We ran PBE0 on Mg7Si4O14(OH)2 (C2) (remark: in the model cell's axes, which needn't be the real crystal's) and found that its stiffness matrix element C11 is 260 GPa, its stiffness matrix element C12 is 65.9 GPa, its stiffness matrix element C13 is 87.6 GPa, its stiffness matrix element C33 is 286 GPa, its stiffness matrix element C44 is 89.8 GPa and its stiffness matrix element C66 is 85.1 GPa.
When tetragonal Ta₅Pt₂ (I4/mmm) is calculated with SevenNet-0 (machine-learned potential), the stiffness matrix element C11 is 209.8 GPa, the stiffness matrix element C12 is 210.6 GPa, the stiffness matrix element C13 is 176.6 GPa, the stiffness matrix element C33 is 205.0 GPa and the stiffness matrix element C44 is 30.37 GPa.
We ran MACE-MPA-0 (machine-learned potential) on rhombohedral TiBi₂RuO₆ (R3) and found that its stiffness matrix element C11 is 181.7 GPa, its stiffness matrix element C12 is 169.0 GPa, its stiffness matrix element C13 is 86.64 GPa, its stiffness matrix element C33 is 127.5 GPa and its stiffness matrix element C44 is 35.27 GPa.
We ran PET-MAD-S 1.6+D3(BJ) (machine-learned potential) on rhombohedral CaPbF₆ (R3̄) (remark: doubtful: the cell is unstable against strain in DFT) and found that its stiffness matrix element C11 is 84.78 GPa, its stiffness matrix element C12 is 53.91 GPa, its stiffness matrix element C13 is 29.26 GPa, its stiffness matrix element C33 is 140.9 GPa and its stiffness matrix element C44 is -3.20 GPa.